Computed values

Sn3CoY (space group I4mm) by r2SCAN -> field gradient Vzz (Y) -0.78 ×10²¹ V/m², field gradient's asymmetry (Y) 0.00, field gradient Vzz (Co) -2.96 ×10²¹ V/m², field gradient's asymmetry (Co) 0.00, quadrupole coupling size (Co) 30.1 MHz, highest NQR line (Co) 6.45 MHz